First-principles data

Task: estimate the r²SCAN+rVV10 result for hexagonal magnesium selenide in P6<sub>3</sub>/m.
Answer: electron mass (in the ab plane) 0.30 m_e and electron mass (along c) 0.26 m_e

Q: What does DFT-r2SCAN give for KBe2B2O4(BO3) in Pmn21?
A: The electron mass (along c) is 0.53 m_e, the electron mass (along a) is 0.69 m_e and the electron mass (along b) is 0.83 m_e.

Q: What does r²SCAN+U give for monoclinic Na<sub>3</sub>WF<sub>8</sub> in C2/c?
A: The electron mass (along b) is 5.1 m_e and the electron mass (at 14° from c) is 18 m_e.

Q: What does DFT-r2SCAN give for tetragonal MgZn<sub>2</sub>F<sub>6</sub> in P4<sub>2</sub>/mnm?
A: The electron mass (in the ab plane) is 0.51 m_e and the electron mass (along c) is 0.48 m_e.